{"compound": "TiMo5 intermetallic", "space_group": "Cmmm", "method": "SevenNet-l3i5 (machine-learned potential)", "volume [Å³ per atom]": 15.9}
{"compound": "TiSn2O4", "space_group": "P42/mbc", "system": "O vacancy, site 8g at 0.34 0.84 0.25, in the growth that favours it most", "method": "r2SCAN with HSE06 band edges", "remark": "further charges may be stable", "formation energy at the VBM for charge state +2 [eV]": -0.42, "formation energy at the VBM for charge state +1 [eV]": 0.31}
{"compound": "K3TlCe2S6", "space_group": "C2/m", "method": "r2SCAN + spin-orbit coupling", "r2SCAN gap with SOC [eV]": 0.31}
{"compound": "LaYNiPt intermetallic", "space_group": "Amm2", "method": "r²SCAN", "ε2^inter(0.5 eV)": 63, "ε2^inter(0.75 eV)": 35, "ε2^inter(1 eV)": 20, "ε2^inter(1.25 eV)": 19, "ε2^inter(1.5 eV)": 20, "ε2^inter(2 eV)": 18}
{"compound": "reedmergnerite (NaSi3BO8)", "method": "r²SCAN", "occupation n_3p per Si atom": 0.9, "silicon 3p band centre (filled states only, valence band top at zero) [eV]": -5.04, "occupation n_2p per B atom": 1.0, "boron 2p band centre (filled states only, valence band top at zero) [eV]": -5.51, "occupation n_2p per O atom": 5.1, "oxygen 2p band centre (filled states only, valence band top at zero) [eV]": -3.11}
{"compound": "ZnBe2Se3 (zinc beryllium selenide)", "space_group": "Cc", "system": "T = 600 K", "method": "r²SCAN", "frequency ω at which the normalized cumulative κL reaches 50% [cm-1]": 51, "frequency ω at which the normalized cumulative κL reaches 90% [cm-1]": 154}
{"compound": "Y3TaO7(010) (C2221)/Bi2GeO5(100) (Cmc21)", "method": "r2SCAN+rVV10 with HSE06 band edges", "valence band offset Ev(film) − Ev(substrate) [eV]": -0.13}
{"compound": "LaAlSn intermetallic", "space_group": "P-6m2", "method": "r²SCAN", "occupation n_5d per La atom": 2.3, "barycentre of the filled part of the La 5d band referenced to the Fermi energy [eV]": -1.97, "occupation n_4f per La atom": 0.1, "barycentre of the filled part of the La 4f band referenced to the Fermi energy [eV]": -1.69, "occupation n_3p per Al atom": 2.1, "barycentre of the filled part of the Al 3p band referenced to the Fermi energy [eV]": -3.10}